Within r2SCAN meta-GGA, YSc5Ru4 (space group P4/mmm) is found to have a field gradient Vzz (Y) of -7.91 ×10²¹ V/m² and a field gradient's asymmetry (Y) of 0.00.